Computed values

Within LDA, GeSc2S4 (Cmme) (remark: doubtful: it includes the strain energy of another functional's geometry) is found to have an energy relative to the I-4m2 order of 5.916 meV/atom.